Q: What does r2SCAN give for CsPbPO4 in Pnma?
A: The elastic constant (C44) is 14.2 GPa, the elastic constant (C55) is 15.8 GPa and the elastic constant (C66) is 13.4 GPa.

Q: What does r2SCAN+rVV10 give for GaZr4S8 in R-3m?
A: The elastic constant (C11) is 120 GPa, the elastic constant (C12) is 16.6 GPa, the elastic constant (C13) is -2.0 GPa, the elastic constant (C33) is 28.2 GPa, the elastic constant (C44) is 19.0 GPa and the elastic constant (C14) is -4.9 GPa.

Task: estimate the r2SCAN+rVV10 result for C18H30CoN8O10 in P-1.
Answer: elastic constant (C45) 0.9 GPa, elastic constant (C46) -3.2 GPa and elastic constant (C56) 0.8 GPa

Q: What does r2SCAN give for CaLaIrCu in Amm2?
A: The elastic constant (C11) is 111 GPa, the elastic constant (C12) is 52.6 GPa, the elastic constant (C13) is 50.2 GPa, the elastic constant (C22) is 101 GPa, the elastic constant (C23) is 39.5 GPa and the elastic constant (C33) is 87.6 GPa.

Task: estimate the r2SCAN+U result for La4FeGa3O12 in P-1.
Answer: elastic constant (C24) 15.0 GPa, elastic constant (C25) -6.4 GPa, elastic constant (C26) 21.3 GPa, elastic constant (C34) -16.3 GPa, elastic constant (C35) 25.8 GPa and elastic constant (C36) -22.6 GPa

Task: estimate the r2SCAN result for Ca2LaCu2GaO7 in P1.
Answer: elastic constant (C44) 49.4 GPa, elastic constant (C55) 47.1 GPa, elastic constant (C66) 62.2 GPa, elastic constant (C14) -1.6 GPa, elastic constant (C15) 2.6 GPa and elastic constant (C16) 1.1 GPa

Q: What does r2SCAN give for LaWO4Cl in Pnma?
A: The elastic constant (C11) is 140 GPa, the elastic constant (C12) is 30.4 GPa, the elastic constant (C13) is 49.1 GPa, the elastic constant (C22) is 105 GPa, the elastic constant (C23) is 68.5 GPa and the elastic constant (C33) is 164 GPa.

Q: What does r2SCAN give for Zr2RhIn in P4/mmm?
A: The elastic constant (C11) is 192 GPa, the elastic constant (C12) is 89.2 GPa, the elastic constant (C13) is 89.8 GPa, the elastic constant (C33) is 168 GPa, the elastic constant (C44) is 55.1 GPa and the elastic constant (C66) is 42.2 GPa.